Simulation summary

[PET-OMat-S (machine-learned potential)] Cs4In2SeCl9 [Cm], close pair: pairwise interaction energy ΔE_int (positive = repulsive) = -2.168 eV
[r²SCAN+D4] triclinic Ga6Al15Si2P19 [#1], pair in the far arrangement (remark: doubtful: the reference from which the result counts may be unsound): pairwise interaction energy ΔE_int (positive = repulsive) = -0.267 eV
[r2SCAN] Sn2Ge2BSi7 [P1], close pair (remark: doubtful: the reference from which the result counts may be unsound): pairwise interaction energy ΔE_int (positive = repulsive) = 0.856 eV